DFT results

Crystal & Method & Shortest distance across [Å] & Interface dipole [eV] \\
\hline
ScPt3(100) (Pm-3m)/RbF(100) (Fm-3m) stack & r2SCAN+rVV10 & 2.18 & 4.63 \\